TPSS predicts that ScIn₃O₆ (Cm) has a volume of the unit cell of 264.5 Å³ and a number of atoms in the cell of 20.